Formula  Symmetry  Method  Ti-3d N(EF) per eV per Ti atom  Co-3d N(EF) per eV per Co atom  Ni-3d N(EF) per eV per Ni atom  As-4s N(EF) per eV per As atom  As-4p N(EF) per eV per As atom
monoclinic Ti4CoNiAs2  #6  r2SCAN  0.84  0.48  0.35  0.006  0.079